First-principles data

| Crystal | Space group | System | Functional | Remark | Result |
|---|---|---|---|---|---|
| SrCu2O4 | I41/a | at 600 K | r²SCAN | - | frequency below which heat is carried (50%) 66 cm-1; frequency below which heat is carried (90%) 152 cm-1 |
| HgMnF6 | R-3 | - | r2SCAN+U | - | mean Bader charge (Hg) 1.45 e; mean Bader charge (Mn) 2.28 e; mean Bader charge (F) -0.62 e |
| Pb2(CN2)Br2 | C2/m | - | HSE | - | calculated band gap 3.14 eV |
| MoMnCo2 | P4/mmm | - | r2SCAN+SOC | - | spin magnetisation 1.56 T |
| RbZnBP2O8 | P-1 | at 600 K | r²SCAN | - | median speed (heat carriers along the worst direction) 1.5 km/s; median lifetime (heat carriers along the worst direction) 2.6 ps |
| TaSbO4 | Pnna | holes | HSE06+SOC | - | Seebeck coefficient at 900 K (doping 1e+18 per cm³) 790 μV/K; Seebeck coefficient at 900 K (doping 1e+19 per cm³) 592 μV/K; Seebeck coefficient at 900 K (doping 1e+20 per cm³) 393 μV/K; Seebeck coefficient at 900 K (doping 1e+21 per cm³) 193 μV/K |
| Li5FeBr8 | Cmmm | - | r2SCAN+U | - | energy above hull 4 meV/atom; density 3.72 g/cm³ |
| SrPd2InSn | P4/nmm | - | r²SCAN | - | mean Bader basin volume (Sr) 19.8 Å³; mean Bader basin volume (Pd) 24.8 Å³; mean Bader basin volume (In) 23.3 Å³; mean Bader basin volume (Sn) 24.0 Å³ |
| KNb3O6(SeO3)2 | Pbcm | - | r²SCAN | - | electrons per atom (filled shells, K 3p) 6.0; band centre from the valence band top (filled shells, K 3p) -11.49 eV; electrons per atom (filled shells, Nb 4d) 2.5; band centre from the valence band top (filled shells, Nb 4d) -3.54 eV; electrons per atom (filled shells, Se 4p) 2.0; band centre from the valence band top (filled shells, Se 4p) -4.79 eV |
| Li2TeI6 | P-31m | - | rVV10 | doubtful | mean electron mass 0.49 electron masses |
| C10H10N4O8U | P-1 | - | r2SCAN+rVV10 | - | energy above hull 213 meV/atom; cohesive energy 5.22 eV/atom; density 2.66 g/cm³; formation energy with spin-orbit coupling -0.721 eV/atom |
| a-As31Ge5Se64 | - | - | r2SCAN+rVV10 | a learned potential made the glass | density 4.334 g/cm³; Young's modulus 14.236 GPa; mean coordination 2.420; mean bond length 2.413 Å; formation energy -0.058 eV/atom |
| Be2Sn2P3Sb | C2 | - | vdW-DF2 | without LO-TO splitting | top optical phonon 488 cm⁻¹ |
| MgCd4SSe4 | R3m | - | r²SCAN | - | mean electron mass 0.13 electron masses |
| Cs3PrY2Se6 | C2/m | - | r2SCAN+rVV10 | - | electron density of states mass 1.2 m_e; effective density of conduction states at 300 K 3.4e+19 per cm³; distance to the next conduction band 0.47 eV; hole mass 0.83 m_e; hole density of states mass 1.5 m_e; effective density of valence states at 300 K 4.7e+19 per cm³ |
| SrPd2Bi | Pna21 | - | r²SCAN | - | mean Bader charge (Sr) 1.40 e; mean Bader charge (Pd) -0.64 e; mean Bader charge (Bi) -0.13 e |